Simulation summary

With r2SCAN+U, we obtain for CaNiPtO4 (Imma) an energy above hull of 66 meV/atom, a density of 6.82 g/cm³ and a formation energy with spin-orbit coupling of -1.644 eV/atom.
Calculations on monoclinic In2GdNaBr6 (No. 5) with r2SCAN+rVV10 yield an energy above hull of 66 meV/atom, a cohesive energy of 3.41 eV/atom and a density of 4.12 g/cm³.
With r²SCAN, we obtain for trigonal Zn2NaCsP2 (No. 164) an energy above hull of 0.0 meV/atom, a cohesive energy of 2.46 eV/atom and a density of 4.03 g/cm³.
Calculations on trigonal TiAg2F8 (No. 164) with r²SCAN yield an energy above hull of 70 meV/atom, a cohesive energy of 3.89 eV/atom and a density of 4.51 g/cm³.
Calculations on monoclinic C14H10Br2Cu2N4 (No. 15) with r2SCAN+rVV10 yield an energy above hull of 246 meV/atom, a cohesive energy of 5.07 eV/atom and a density of 2.28 g/cm³.
Calculations on K2Na2ThSe4 (C2/m) with r2SCAN+rVV10 yield an energy above hull of 56 meV/atom, a cohesive energy of 3.96 eV/atom, a density of 3.76 g/cm³ and a formation energy with spin-orbit coupling of -1.596 eV/atom.
With r2SCAN+U, we obtain for hexagonal AmCeCl6 (No. 174) an energy above hull of 1 meV/atom and a density of 4.78 g/cm³.
With r²SCAN, we obtain for tetragonal Mn2SrP2 (No. 139) an energy above hull of 0.0 meV/atom, a cohesive energy of 4.00 eV/atom and a density of 4.36 g/cm³.